compound  space group  functional  wire grid polariser extinction ratio (ER) at 365 nm [dB]  wire grid polariser transmission at 365 nm [%]
TiTaRe2  R-3m  Meep, on r2SCAN  54.5  57